Simulation summary

According to PBEsol, Zr2AgCu (space group #99) (lattice parameters set to Ti2AgCu values) has an electron-phonon resistivity at 300 K of 12.4 uOhm cm.
At the r²SCAN+U level, V2Mo2O11 (space group C2/m) (remark: without LO-TO splitting) shows a highest-frequency Γ mode without LO–TO splitting of 1029 1/cm.
At the r2SCAN level, TaPd2Cu2 (space group C2/m) shows a formation energy per atom of -0.25 eV/atom.
According to r2SCAN, Y3Pd5 (space group #63) has a 450 nm reflectance of 47 %, a 550 nm reflectance of 47 %, a 633 nm reflectance of 51 % and a 650 nm reflectance of 51 %.
At the r²SCAN+rVV10 level, monolayer GaSe in contact with Y(0001) (remark: the sheet didn't stay whole) shows an ideal work of separation (unrelaxed) of 4.58 J/m2, a height of the monolayer above the substrate surface of 1.88 angstrom, a work function Φ of the contact of 3.24 eV and a change in vacuum level upon adsorption of the 2D material of 2.28 eV.
At the r2SCAN level, ZnTi2GeS6 (space group #74) shows a density of 3.61 g/cm^3, a signed distance to the hull of all other phases (positive above) of 43 meV/atom and a cohesive energy (E_coh) of 4.36 eV/atom.
According to HSE06, Cu4HfTe4 (space group I-42m) has a computed minimum direct band gap of 2.24 eV, a computed band gap in the presence of spin-orbit coupling of 1.87 eV and a computed minimum vertical band gap in the presence of SOC of 2.14 eV.
At the r2SCAN level, a neutral carbon vacancy (VC) (site 2 of 4) in Si8C7Ge (space group #38) (32 atoms per supercell) shows an average outward displacement of the defect's nearest neighbors of 0.065 angstrom and a largest atomic shift in the host crystal of 0.086 angstrom.